First-principles data

When ZnSr2SbO6 [R-3, No. 148] is calculated with DFT-r2SCAN, the net spin magnetic moment including spin–orbit interaction is 0.99 μB per formula unit. When SrNa2SbH [P4/mmm, No. 123] is calculated with DFT (LDA), the volume is 22 A^3/atom. We ran r2SCAN shifted to the HSE06 gap on Co3Cs2S4 [Ibam, No. 72] and found that its refractive index for 589 nm light polarised parallel to the a-axis is 2.43, its n_b(589 nm) is 2.43 and its refractive index along the c axis at 589 nm is 2.09. When Nb2AuTe4 [P3m1, No. 156] is calculated with r2SCAN+rVV10, the imaginary dielectric function ε_2 (interband only) at 3 eV is 12 and the imaginary dielectric function ε_2 (interband only) at 5 eV is 9.7. When Cu5Co4 [I4/mmm, No. 139] (using the Co4Pt5 cell parameters) is calculated with DFT-PBEsol, the lowest zone-centre optic mode frequency (negative when imaginary) is 94.94 cm^-1. When AgF (silver monofluoride) [P63/mcm, No. 193] is calculated with DFT-r2SCAN, the calculated smallest valence-to-conduction band separation at the same k-point is 1.03 eV. Experimentally, AgF (Fm-3m) has a smallest direct gap of 4.63 eV (single crystal, direct transition at zone centre). We ran r2SCAN+rVV10 on Sr2Ta2O7(010) deposited on Cu2ZnGeSe4(101) and found that its work of separation W_sep is 0.458 J/m², its shortest distance across the interface is 1.87 Å and its dipole-induced potential shift at the interface is -0.891 eV. We ran DFT-HSE06 on a Sb vacancy defect (Vac_Sb) in BiMgBa2Sb [Cmc21, No. 36] (remark: further charges may be stable) and found that its (+3/+2) triple donor level above the valence band is 0.02 eV, its (+3/+2) triple donor level below the conduction band is 1.18 eV, its (+2/+1) double donor level above the valence band is 0.57 eV, its (+2/+1) double donor level below the conduction band is 0.62 eV, its (+1/0) donor level above the valence band is 1.18 eV and its (+1/0) donor level below the conduction band is 0.02 eV. We ran OFR2 on RuWTiC [P-6m2, No. 187] and found that its volume is 13 A^3/atom. We ran DFT-r2SCAN on Ga2SrGeO6 [C2/c, No. 15] and found that its average volume of strontium atoms by Bader partitioning is 16.8 Å³, its average volume of gallium atoms by Bader partitioning is 9.6 Å³, its average volume of germanium atoms by Bader partitioning is 7.9 Å³ and its average volume of oxygen atoms by Bader partitioning is 16.3 Å³. We ran r2SCAN+U on Ca3YV4O12 [Pm] and found that its highest spin moment in any atom-centred sphere is 0.99 Bohr magnetons, its average spin splitting in the highest 1 eV of occupied states is 0.004 eV and its mean spin-splitting energy over the first 1 eV of the unoccupied bands is 0.004 eV. When PtNa2Se2 [Cmc21, No. 36] is calculated with LC-ωPBE, the calculated energy band gap is 6.9 eV. When Pt2BaP(116) surface [I41/amd, No. 141] (outermost layer half a plane of Pt, subsurface BaPtP) is calculated with r2SCAN+rVV10, the WF is 3.7 eV. We ran DFT-PBEsol on GaRuIn [Cmcm, No. 63] and found that its formation energy per atom is -0.1 eV atom⁻¹. We ran r2SCAN+rVV10 on amorphous Sn80Si12Al8 oxide (remark: a learned potential made the glass) and found that its vibrational specific heat (harmonic, T = 100 K) is 0.160 J/g·K, its vibrational specific heat (harmonic, T = 150 K) is 0.245 J/g·K, its vibrational specific heat (harmonic, T = 200 K) is 0.313 J/g·K, its vibrational specific heat (harmonic, T = 250 K) is 0.365 J/g·K, its vibrational specific heat (harmonic, T = 300 K) is 0.405 J/g·K and its vibrational specific heat (harmonic, T = 400 K) is 0.458 J/g·K. We ran DFT-HSE06 on In2AsBi [I-42d, No. 122] and found that its calculated energy band gap is 0.0 eV.